Calculated properties

B3O6Sb (C2) | r²SCAN | ε_inf: 3.25 | lowest optical phonon frequency at Γ: 135 cm⁻¹ | maximum zone-center phonon frequency with LO-TO splitting: 1530 cm⁻¹
scheelite-type yttrium chromate(V) | LAK (remark: the magnetic order is undecided) | magnetization M: 0.00 μB/atom
Ag8F6Se (R-3) | r²SCAN | theoretical minimum direct energy gap: 0.28 eV
AuCl6InNa2 (P1) | r2SCAN+rVV10 | Cl 3p-band center vs. VBM (occupied states): -2.31 eV
low-pressure magnesium boron nitride | r2SCAN+rVV10 | ρ_calc: 2.42 g/cc | decomposition energy ΔEd (compound minus competing phases): 23 meV atom⁻¹ | cohesive energy Ec: 4.80 eV per atom; vs experiment: density 2.4 g/cm³ (hexagonal, Mg3BN3(I), low-pressure phase, calculated from lattice parameters)
C2NV6 (P-31m) | r²SCAN | ε2^inter(0.5 eV): 51 | ε2^inter(0.75 eV): 44 | ε2^inter(1 eV): 38 | ε2^inter(1.25 eV): 34 | ε2^inter(1.5 eV): 31 | ε2^inter(2 eV): 30
LaW2Si2C (P4/mmm) | HSE | density of states N(E) averaged over approximately EF ± 0.2 eV: 0.289 states/eV per atom | Hill shear modulus: 129.1 GPa | Young's modulus E in the Hill approximation: 317.3 GPa | elastic constant C11: 461.2 GPa | elastic constant C12: 90.69 GPa | elastic constant C13: 88.53 GPa
orthorhombic FeMnP (Pnma) | r²SCAN | d(log moment)/d(log volume): 0.22 | bulk modulus under hydrostatic loading: 181 GPa
Ag2InPtSc4 (R-3m) | r²SCAN | average interband contribution to Im(ε) in the 800–2500 nm range: 26
AlBa2ScTe5 (Cmc2_1), temperature: 300 K | r2SCAN+rVV10 | κph: 1.4 W/(m K) | κL (isotopically pure): 1.4 W/(m K) | phonon thermal conductivity κph in grains of size 100 nm: 1.1 W/(m K) | lattice thermal diffusivity αL: 1.2 mm²/s | volumetric heat capacity at constant volume: 1.16 MJ/(m³ K) | Cv-weighted anharmonic phonon linewidth as % of frequency: 1.7
MgAgAu (Imm2) | r²SCAN | bulk modulus: 93 GPa
pyrochlore In2O7Pt2 | r²SCAN | bulk modulus: 222 GPa